Hf2Zr2O in No. 164 / PBEsol / min. optical phonon freq. at Γ (imag. as negative): 25.67 1/cm
Cu in contact with β-Ga2O3(100) / r2SCAN with HSE06 band edges (remark: this method failed its lab check) / φ_Bn: 0.49 eV / φ_Bp: 3.70 eV; vs measured: Cu on Ga2O3 (β): Schottky barrier for electrons = 1.32 eV (film, 1.6e+18 carriers per cm³, n-type, sputtered contact on PLD epilayer, ideality factor 1.03, I-V)
Rb2Mn3S4 in No. 72, at 300 K / r2SCAN+rVV10 / κ_L along a: 2.2 W/(m·K) / lattice thermal conductivity along the b axis: 1.9 W/(m·K) / κ_lat (c axis): 1.5 W/(m·K)
germanium(II) sulfide in No. 14 / r2SCAN+rVV10 / magnetization M: 0.00 μB per atom